Computed values

Compound & Symmetry & Theory & Result \\
\hline
PdPtSi2 & Pmn21, #31 & PBE & volume of the conventional unit cell 121.8 Å³; number of atoms in the cell 8 \\
ordered Mg0.75Zn0.25S & P-43m, #215 & r2SCAN+D3(BJ)-ATM & volume of the conventional unit cell (8 atoms) 173.0 Å³; volume per atom 21.62 Å³ \\
Au3Cu2Ti4C3 & P63/mmc, #194 & r2SCAN & volume of the conventional unit cell 316.1 Å³; number of atoms in the cell 24 \\
ZnNi3 & I4/mmm, #139 & r2SCAN & volume of the conventional unit cell (Z = 6) 264.0 Å³ \\
Be2As2O7 & C2/c, #15 & r2SCAN & volume of the conventional unit cell (44 atoms) 480.0 Å³; volume per atom 10.91 Å³ \\
SrLaScSiO6 & R3 & r2SCAN & volume of the conventional unit cell (hexagonal axes) 343.8 Å³; number of formula units Z 3; volume per atom 11.46 Å³ \\
VAg2LiS3Se & Cm, #8 & PBEsol & volume of the conventional unit cell (Z = 2) 412.7 Å³ \\
LiAu4Sn & F-43m & r2SCAN & volume of the conventional unit cell (Z = 4) 473.9 Å³ \\